Computed values

DFT-r2SCAN gives ordered Sn₀.₇₅Ge₀.₂₅O₂ (space group Immm) a specific heat at 300 K of 0.395 J/(g K).